{"formula": "cubic Ba₆ScPbO₂", "sg": "Fm-3m", "xc": "N12", "cell volume V [Å³]": 1323, "number of atoms in the cell": 40}